compound	symmetry	functional	unit cell volume [Å³]	number of atoms in the cell	volume per atom [Å³]
TlInAs₂	#123	DFT (r2SCAN)	102.9	4	25.72